Computed values

When orthorhombic Al5N3O3 (space group Pmm2, No. 25) is calculated with r²SCAN50, the volume of the conventional unit cell is 120.6 Å³ and the number of formula units Z is 1.

When orthorhombic Cs3LiAg2Te3 (space group Pmmn, No. 59) is calculated with r²SCAN+rVV10, the cell volume V (18 atoms) is 623.2 Å³.

When trigonal CaInP (space group P3m1, No. 156) is calculated with PET-OMat-S (machine-learned potential), the cell volume V is 79.29 Å³ and the number of atoms in the cell is 3.

When wolframite-type GaNbO4 is calculated with r2SCAN, the unit cell volume (Z = 2) is 127.7 Å³.

When monoclinic Ca2AlF8 (space group C2/m, No. 12) is calculated with PET-MAD-S 1.6 (machine-learned potential), the volume of the conventional unit cell is 279.3 Å³ and the number of atoms in the cell is 22.

We ran WC on orthorhombic Li2ZrO3 (space group Cmmm, No. 65) and found that its cell volume V (12 atoms) is 128.9 Å³.

When orthorhombic HfZr2VSe8 (space group Amm2, No. 38) is calculated with PBEsol, the cell volume V is 600.7 Å³, the number of formula units Z is 2 and the volume per atom is 25.03 Å³.

When tetragonal ordered Cs0.25K0.25Rb0.5I0.5Br0.5 (space group I-4m2, No. 119) is calculated with PBE, the unit-cell volume is 789.6 Å³ and the number of atoms in the cell is 16.